First-principles data

r²SCAN run on CuAuAl2O4 (P-6m2) finished: 298 K rms displacement ⟨u_c²⟩^(1/2) of copper atoms = 0.055 angstrom, square root of the mean-square displacement (MSD) of Cu along an axis normal to c at 298 K = 0.102 angstrom, 298 K rms displacement ⟨u_c²⟩^(1/2) of gold atoms = 0.058 angstrom, square root of the mean-square displacement (MSD) of Au along an axis normal to c at 298 K = 0.067 angstrom, 298 K rms displacement ⟨u_c²⟩^(1/2) of aluminum atoms = 0.064 angstrom, square root of the mean-square displacement (MSD) of Al along an axis normal to c at 298 K = 0.057 angstrom
r²SCAN run on Cu3ScS3 (R-3) finished: 298 K rms displacement ⟨u_c²⟩^(1/2) of copper atoms = 0.124 angstrom, square root of the mean-square displacement (MSD) of Cu along an axis normal to c at 298 K = 0.117 angstrom, 298 K rms displacement ⟨u_c²⟩^(1/2) of scandium atoms = 0.090 angstrom, square root of the mean-square displacement (MSD) of Sc along an axis normal to c at 298 K = 0.090 angstrom, 298 K rms displacement ⟨u_c²⟩^(1/2) of sulfur atoms = 0.087 angstrom, square root of the mean-square displacement (MSD) of S along an axis normal to c at 298 K = 0.086 angstrom